Calculated properties

We ran DFT (PBEsol) on rhombohedral Zr$_3$Si$_3$N$_8$ (space group R3) and found that its conventional cell volume (hexagonal axes, 42 atoms) is 489.7 Å³ and its volume per atom is 11.66 Å³. When orthorhombic Ni$_4$GeSi$_3$ (space group Pmm2) is calculated with DFT (PBEsol), the conventional cell volume is 93.63 Å³ and the number of formula units Z is 1. We ran DFT (LDA) on tetragonal SnO$_2$ (tin(IV) oxide) (space group I$\bar{4}$2d) (remark: doubtful: it relaxed to a cell whose proportions differ from the given one's by over 8%) and found that its conventional cell volume is 247.7 Å³ and its number of formula units Z is 4. When triclinic La$_8$NbV$_7$O$_{32}$ (space group P1) is calculated with hybrid DFT (HSE06), the conventional cell volume is 673.4 Å³ and the number of formula units Z is 1.